Computed values

Ca4Pt2AgAu (space group R-3m) by r²SCAN => 5d-projected electron count per Pt site in the occupied bands 9.5, mean energy of the filled platinum 5d states measured from the Fermi level -2.82 eV, 4d-projected electron count per Ag site in the occupied bands 9.9, mean energy of the filled silver 4d states measured from the Fermi level -5.30 eV, 5d-projected electron count per Au site in the occupied bands 9.8, mean energy of the filled gold 5d states measured from the Fermi level -4.98 eV